Calculated properties

DFT (r2SCAN) run on YSc2Ni9 (R-3m, No. 166) finished: energy above the convex hull = 0.0 meV/atom, cohesive energy = 4.91 eV atom⁻¹, electronic density of states at the Fermi level N(E_F) = 0.82 per eV per atom, unrenormalised electronic heat capacity coefficient = 23.3 mJ/(mol K²), volumetric mass density = 7.38 g/cm^3
DFT (r2SCAN) run on La4NSeS2 (P2/m, No. 10) finished: energy above the convex hull = 68 meV/atom, cohesive energy = 5.72 eV atom⁻¹, electronic density of states at the Fermi level N(E_F) = 0.45 per eV per atom, unrenormalised electronic heat capacity coefficient = 8.48 mJ/(mol K²), volumetric mass density = 6.01 g/cm^3
DFT (r2SCAN) run on Ni2CrSe4 (P-1, No. 2) finished: energy above the convex hull = 56 meV/atom, cohesive energy = 3.75 eV atom⁻¹, electronic density of states at the Fermi level N(E_F) = 0.38 per eV per atom, unrenormalised electronic heat capacity coefficient = 6.23 mJ/(mol K²), volumetric mass density = 6.30 g/cm^3
PBEsol+DMFT run on Ta2Mo (P4/nmm, No. 129) finished: Sommerfeld coefficient γ = 6.531 mJ/(mol K²)
DFT (r2SCAN) run on Ca3Au4Zn2Sn2 (P-3m1, No. 164) finished: energy above the convex hull = 125 meV/atom, cohesive energy = 3.23 eV atom⁻¹, electronic density of states at the Fermi level N(E_F) = 0.48 per eV per atom, unrenormalised electronic heat capacity coefficient = 12.3 mJ/(mol K²), volumetric mass density = 8.29 g/cm^3, DFT+SOC formation energy = -0.577 eV atom⁻¹
DFT (r2SCAN) run on Fe3Co4Zn (P4/mmm, No. 123) finished: energy above the convex hull = 29 meV/atom, cohesive energy = 4.45 eV atom⁻¹, electronic density of states at the Fermi level N(E_F) = 0.61 per eV per atom, unrenormalised electronic heat capacity coefficient = 11.44 mJ/(mol K²), volumetric mass density = 8.58 g/cm^3
DFT (r2SCAN) run on HfV4Mo (F-43m, No. 216) finished: energy above the convex hull = 60 meV/atom, cohesive energy = 5.13 eV atom⁻¹, electronic density of states at the Fermi level N(E_F) = 1.67 per eV per atom, unrenormalised electronic heat capacity coefficient = 23.64 mJ/(mol K²), volumetric mass density = 8.79 g/cm^3, DFT+SOC formation energy = -0.021 eV atom⁻¹
PBEsol+DMFT run on FeMg6Ge2 (P-62m, No. 189) finished: Sommerfeld coefficient γ = 106.56 mJ/(mol K²)
DFT (r2SCAN) run on CaYSn2 (Pmc21) finished: energy above the convex hull = 59 meV/atom, cohesive energy = 3.92 eV atom⁻¹, electronic density of states at the Fermi level N(E_F) = 0.64 per eV per atom, unrenormalised electronic heat capacity coefficient = 6.04 mJ/(mol K²), volumetric mass density = 5.31 g/cm^3, DFT+SOC formation energy = -0.744 eV atom⁻¹
DFT (r2SCAN) run on Sc2YN3 (Immm, No. 71) finished: softest optical mode frequency at q = 0 (negative if unstable) = 161.7 cm⁻¹, direction-averaged CLTE at 300 K = 8.504 10⁻⁶/K, Grüneisen γ(300 K) = 1.904, C_P(T = 300 K) = 119.64 J/(mol K), S(298.15 K) = 106.56 J/(mol K)
DFT (r2SCAN) run on LaMnGa4 (Pmma, No. 51) finished: energy above the convex hull = 116 meV/atom, cohesive energy = 3.50 eV atom⁻¹, electronic density of states at the Fermi level N(E_F) = 0.34 per eV per atom, unrenormalised electronic heat capacity coefficient = 4.80 mJ/(mol K²), volumetric mass density = 6.86 g/cm^3
DFT (r2SCAN) run on Ba2NiZnN (P4/mmm) finished: energy above the convex hull = 112 meV/atom, cohesive energy = 3.34 eV atom⁻¹, electronic density of states at the Fermi level N(E_F) = 0.49 per eV per atom, unrenormalised electronic heat capacity coefficient = 5.80 mJ/(mol K²), volumetric mass density = 5.69 g/cm^3
PBEsol+DMFT run on Co4PdNi(110) surface (Amm2, No. 38), 4.3 Å film finished: Sommerfeld coefficient γ = 180.90 mJ/(mol K²)
DFT (r2SCAN) run on MoCr3 (Fm-3m, No. 225) finished: energy above the convex hull = 92 meV/atom, cohesive energy = 3.93 eV atom⁻¹, electronic density of states at the Fermi level N(E_F) = 0.22 per eV per atom, unrenormalised electronic heat capacity coefficient = 2.08 mJ/(mol K²), volumetric mass density = 7.75 g/cm^3
r²SCAN+rVV10 run on a-Ge-Te-As (39 at.% Te and 20 at.% As, balance Ge) (remark: a learned potential made the glass) finished: lattice vibrational entropy at 300 K = 5.16 k_B per atom, phonon zero-point energy = 23.8 meV/atom
PBEsol+DMFT run on BaCoZnAl (R3m, No. 160), +1.5% biaxial strain in the (11-20) plane finished: Sommerfeld coefficient γ = 9.832 mJ/(mol K²)
PBEsol+DMFT run on NbAl (Cmcm, No. 63) finished: Sommerfeld coefficient γ = 1.672 mJ/(mol K²)
DFT (r2SCAN) run on ordered Sc1.5Al0.5N (P63/mmc, No. 194) finished: heat capacity C_v at 50 K = 5.7 J/(mol K), heat capacity C_v at 100 K = 22.5 J/(mol K), heat capacity C_v at 200 K = 48.6 J/(mol K), heat capacity C_v at 298 K = 60.3 J/(mol K), heat capacity C_v at 600 K = 70.8 J/(mol K), heat capacity C_v at 1000 K = 73.2 J/(mol K)
r²SCAN+rVV10 run on a-(Hf0.51Ti0.39Zr0.1)O2 (remark: a learned potential made the glass) finished: lattice vibrational entropy at 300 K = 2.29 k_B per atom, phonon zero-point energy = 70.8 meV/atom
DFT (r2SCAN) run on Sr6Au5As (Immm, No. 71) finished: energy above the convex hull = 63 meV/atom, cohesive energy = 3.43 eV atom⁻¹, electronic density of states at the Fermi level N(E_F) = 0.48 per eV per atom, unrenormalised electronic heat capacity coefficient = 13.7 mJ/(mol K²), volumetric mass density = 7.92 g/cm^3, DFT+SOC formation energy = -0.858 eV atom⁻¹
DFT (r2SCAN) run on Sc3Ni7Cu2 (R-3m, No. 166) finished: energy above the convex hull = 9 meV/atom, cohesive energy = 4.74 eV atom⁻¹, electronic density of states at the Fermi level N(E_F) = 0.70 per eV per atom, unrenormalised electronic heat capacity coefficient = 19.8 mJ/(mol K²), volumetric mass density = 7.11 g/cm^3
hybrid HSE06, quasi-harmonic to first order, at constant pressure, with the electrons' part, if any run on MnGeO4 (Cmmm, No. 65) finished: constant-pressure heat capacity C_p at 300 K (HSE06) = 102.0 J/(mol K)
DFT (r2SCAN) run on TmCuSn (P63/mmc, No. 194) (remark: 4f levels left out) finished: energy above the convex hull = 87 meV/atom, electronic density of states at the Fermi level N(E_F) = 0.29 per eV per atom, unrenormalised electronic heat capacity coefficient = 2.04 mJ/(mol K²), volumetric mass density = 9.31 g/cm^3, DFT+SOC formation energy = -0.590 eV atom⁻¹
first-order quasi-harmonic phonons in HSE06 (with r²SCAN's k-mesh correction) run on ordered Cd0.2Zn0.8Se0.8S0.2 (Imm2, No. 44) finished: orientationally averaged CLTE at T = 300 K calculated with HSE06 = 7.3 10⁻⁶/K, mean α_L (HSE06, 300–1000 K) = 7.8 10⁻⁶/K, average Grüneisen parameter at 300 K (HSE06) = 0.80, HSE06 thermal pressure coefficient at 300 K = 1.32 MPa/K, Reuss bulk modulus B_R at 300 K (HSE06) = 59.8 GPa, constant-pressure heat capacity C_p at 300 K (HSE06) = 47.4 J/(mol K)